Computed values

We ran r2SCAN+rVV10 on monoclinic Br8 Ce1 Pu3 [C2/m, monoclinic] and found that its N(EF) is 0.23 per eV per atom.

We ran r2SCAN+U on monoclinic lutetium nickelate (T/K = 600) and found that its lattice contribution to the thermal conductivity parallel to a is 2.9 W/m·K, its lattice contribution to the b-axis thermal conductivity is 3.4 W/m·K and its lattice thermal conductivity along the c axis is 3.0 W/m·K.